At the hybrid DFT (HSE06) level, AgF in P6<sub>3</sub>/mmc, no. 194 (remark: doubtful: it relaxed to a cell whose proportions differ from the given one's by over 8%) shows a calculated lowest direct bandgap of 1.998 eV. Experiment gives AgF (Fm-3m) a smallest direct gap of 4.63 eV (single crystal, direct transition at zone centre).

According to DFT (r2SCAN), BiScO<sub>3</sub> in R-3, no. 148 has a calculated smallest valence-to-conduction band separation at the same k-point of 2.78 eV and a calculated fundamental gap including spin–orbit effects of 2.48 eV.

At the r²SCAN+rVV10 level, C2/c SrSiO3(10-1) on I41/amd YVO4(100) shows an interfacial work of separation of 1.08 J/m^2, a minimum interfacial distance of 2.23 angstrom and an interface dipole Δ of -0.39 eV.

According to DFT (r2SCAN), the 119Sn Mössbauer spectrum of Ba2Au3Al4Sn in P-4m2 has a δ<sub>IS</sub> (Sn, rel. to CaSnO<sub>3</sub> or SnO<sub>2</sub>) of 2.07 mm/s, a quadrupole splitting (QS) at the Sn site of 1.53 mm/s, a V<sub>zz</sub>(Sn) of -18.4 ×10²¹ V/m² and an asymmetry parameter of the electric field gradient at Sn of 0.00.

According to DFT-LDA, ordered GaSCl<sub>0.5</sub>I<sub>0.5</sub> in Pmm2, no. 25 (remark: doubtful) has a harmonic average of the effective mass of holes over crystal directions of 0.461 m₀.

At the hybrid DFT (HSE06) level, CoC<sub>6</sub>N<sub>6</sub>H<sub>3</sub> in P-31m, no. 162 shows a calculated smallest valence-to-conduction band separation at the same k-point of 6.74 eV and a calculated fundamental gap including spin–orbit effects of 6.73 eV.

At the r²SCAN+U level, Ni<sub>2</sub>AlO<sub>4</sub> in Fd-3m, no. 227 shows a max. atomic moment of 1.49 μB, a J<sub>s</sub> of 0.52 T, a magnitude of the spin polarization at the Fermi level of 100 % and an energy change from FM to the most stable non-FM ordering of 24 meV per magnetic atom.

At the r²SCAN+U level, Mn3Cr3Sb2O16 in Cm shows a J<sub>s</sub> of 0.75 T.

At the DFT (r2SCAN) level, Sc<sub>2</sub>Pd<sub>2</sub>Bi in P4/mbm, no. 127 shows a colour parameter L* of 81, a CIELAB red-green coordinate a* of 0.00, a yellowness (b*) of 3 and a metric chroma C*<sub>ab</sub> of 3.

At the DFT (r2SCAN) level, rhombohedral ScF<sub>3</sub> in R-3c, no. 167 shows a strongest infrared line wavenumber of 464 cm⁻¹, an infrared intensity I<sub>IR</sub> of the strongest IR-active phonon of 1045 km/mol, a total infrared absorption intensity of 2114 km/mol and a frequency of the highest polar LO mode of 671 cm⁻¹.

At the DFT (PBEsol) level, Er<sub>2</sub>CF<sub>2</sub> in P-3m1, no. 164 shows a ΔE<sub>f</sub> of -2.31 eV per atom.

At the DFT (r2SCAN) level, Mg3InGaO6 in R3m (at 300 K) shows an intragranular κ<sub>lat</sub> along the a axis (grain size 100 nm) of 17 W/(m K), a lattice thermal conductivity κ<sub>L</sub> of an individual 100 nm crystallite along the b axis of 17 W/(m K) and an intragranular κ<sub>lat</sub> along the c axis (grain size 100 nm) of 3.6 W/(m K).

At the DFT (r2SCAN) level, Mg<sub>12</sub>PtIn<sub>3</sub> in P4/mmm, no. 123 shows a closest Mg–Mg contact distance of 2.88 angstrom, a nearest-neighbour Mg–Pt distance of 2.88 angstrom and a nearest-neighbour Mg–In distance of 3.11 angstrom.

According to r²SCAN with HSE06 band edges, the Si<sub>Al</sub> defect in ordered Sc<sub>0.5</sub>Al<sub>0.5</sub>N in Pmc2<sub>1</sub>, no. 26 (in the growth that favours it most) has a ΔH<sub>f</sub> (E<sub>F</sub> = E<sub>VBM</sub> + E<sub>g</sub>/2) of -0.76 eV.

At the DFT (r2SCAN) level, Li<sub>8</sub>Sb (20-21) in P-3m1, no. 164 shows a γ<sub>surf</sub> of 0.56 J/m^2.

According to DFT (r2SCAN), RhAgZn<sub>2</sub> in P4/mmm, no. 123 has a shear elastic modulus of 60.9 GPa, an E-modulus of 161 GPa, a Poisson's ratio σ of 0.32, a density ρ of 9.97 g/cm3, a bulk modulus B of 152 GPa and an elastic anisotropy (universal index) of 1.2.

According to DFT (r2SCAN), Ti<sub>4</sub>CN<sub>3</sub> in Pm-3m, no. 221 has a bulk modulus K of 290 GPa.

According to DFT (r2SCAN), Cr<sub>2</sub>MnFeAl<sub>2</sub> in P4mm, no. 99 has a nearest-neighbour Fe–Al distance of 2.52 angstrom, a nearest-neighbour Cr–Fe distance of 2.53 angstrom, a nearest-neighbour Cr–Al distance of 2.62 angstrom and a nearest-neighbour Cr–Mn distance of 2.68 angstrom.

At the r²SCAN + SOC level, Y<sub>2</sub>Co<sub>2</sub>Ag in Cmmm, no. 65 shows a μ<sub>orb</sub> of Co (spins ∥ c) of 0.055 μB and a μ<sub>orb</sub> of Co (spins ∥ a) of 0.054 μB.

At the r²SCAN+rVV10 with dielectric-dependent hybrid r²SCAN band edges level, Si<sub>3</sub>Ge(110) [diamond structure (100)]/ZnSnP<sub>2</sub>(100) (remark: not checked against measurements) shows a valence band offset (Si<sub>3</sub>Ge relative to ZnSnP<sub>2</sub>) of 0.01 eV and a conduction band offset (Si<sub>3</sub>Ge relative to ZnSnP<sub>2</sub>) of -0.97 eV.

At the r²SCAN+rVV10 with HSE06 band edges level, the Sm<sub>W</sub> defect in W<sub>3</sub>Te<sub>2</sub>Se<sub>4</sub> in P-6m2, no. 187 (site 2h at 1/3 2/3 0.33) (remark: further charges may be stable; 4f levels left out) shows a (0/-1) CTL above the VBM of 0.12 eV and a (0/-1) CTL below the CBM of 0.97 eV.

At the SevenNet-l3i5 (machine-learned potential) level, Sc3RhCu2Ge3 in Amm2 (remark: without LO-TO splitting) shows a maximum zone-center phonon frequency (no LO-TO splitting) of 248 cm⁻¹.

At the r²SCAN with HSE06's shift level, a-Si-Zr-O (cation ratio Si:Zr = 81:19) (remark: a learned potential made the glass) shows a calculated E<sub>g</sub> (Tauc) of 6.050 eV and a n (λ = 633 nm) of 1.587.

At the DFT (r2SCAN) level, Lu<sub>5</sub>Zr<sub>3</sub>Co<sub>16</sub> in P-4m2, no. 115 shows a max. atomic moment of 1.57 μB, a J<sub>s</sub> of 0.57 T, a magnitude of the spin polarization at the Fermi level of 29 % and an energy change from FM to the most stable non-FM ordering of 39 meV per magnetic atom.